With r²SCAN, we obtain for Ta$_2$VB$_6$ (P6/mmm, #191) a states at the Fermi level of 0.29 per eV per atom. Calculations on HfNbPd (P4/nmm, #129) with r²SCAN yield a states at the Fermi level of 0.72 per eV per atom. Calculations on Y$_8$P$_3$Te$_4$S (R$\bar{3}$m, #166) with r2SCAN+rVV10 yield a states at the Fermi level of 0.32 per eV per atom. Calculations on Ca$_{12}$Bi$_4$N$_3$Se (Im$\bar{3}$m, #229) with r2SCAN+rVV10 yield a states at the Fermi level of 0.16 per eV per atom. Calculations on CaAu$_8$Ga$_2$ (C2/m, #12) with r²SCAN yield a states at the Fermi level of 0.25 per eV per atom. Calculations on PtCuZn (Imm2, #44) with r²SCAN yield a states at the Fermi level of 0.29 per eV per atom. Calculations on Pd$_2$Pt$_8$In (C2/m, #12) with r²SCAN yield a states at the Fermi level of 1.22 per eV per atom. With r²SCAN, we obtain for Ti$_4$SiP (P4/mcc, #124) a states at the Fermi level of 0.46 per eV per atom. Calculations on CaAu$_2$GaAl (I$\bar{4}$m2, #119) with r²SCAN yield a states at the Fermi level of 0.45 per eV per atom. Calculations on Tb$_2$Fe$_3$Si$_5$ (P4/mnc, #128) with r²SCAN yield a states at the Fermi level of 0.27 per eV per atom. With r2SCAN+rVV10, we obtain for Cs$_2$CuRuCl$_6$ (P$\bar{3}$m1, #164) a states at the Fermi level of 0.18 per eV per atom. Calculations on La$_6$SiP$_2$S$_3$ (C2/m, #12) with r2SCAN+rVV10 yield a states at the Fermi level of 0.32 per eV per atom. Calculations on Co$_4$Si (I4/m, #87) with r²SCAN yield a states at the Fermi level of 0.68 per eV per atom. With r²SCAN, we obtain for MgAg4Au5 (P4/mmm) a states at the Fermi level of 0.26 per eV per atom. With r²SCAN, we obtain for ThCr2Si2-type LaPd$_2$As$_2$ a states at the Fermi level of 0.30 per eV per atom. With r²SCAN, we obtain for Ti$_3$NbIn (Cmcm, #63) a states at the Fermi level of 0.90 per eV per atom.